When Rb2S3 in Cmc21 is calculated with PET-OMAD-S (machine-learned potential), the unit cell volume (Z = 4) is 584.3 Å³ and the volume per atom is 29.21 Å³.
When tellurium(IV) oxide in #41 is calculated with SCAN+rVV10, the conventional cell volume is 167.9 Å³, the number of formula units Z is 4 and the volume per atom is 13.99 Å³.
When HfNbRuZn in #139 is calculated with optB88-vdW, the unit cell volume is 269.4 Å³ and the number of atoms in the cell is 16.
We ran r2SCAN on CdO$_6$Sn$_2$Sr in #146 and found that its conventional cell volume (hexagonal axes) is 414.3 Å³ and its number of formula units Z is 3.
When Nb$_2$O$_9$Pb$_3$Zr in #164 is calculated with MACE-MPA-0 (machine-learned potential), the cell volume (15 atoms) is 213.5 Å³.
When TiPdPtIn in F-43m is calculated with PBEsol, the volume of the unit cell is 259.3 Å³ and the number of atoms in the cell is 16.
We ran r2SCAN on rocksalt barium monotelluride in #225 and found that its conventional cell volume is 352.2 Å³ and its number of formula units Z is 4.
We ran r2SCAN on CHf$_2$ in #227 and found that its volume of the unit cell is 790.1 Å³ and its number of formula units Z is 16.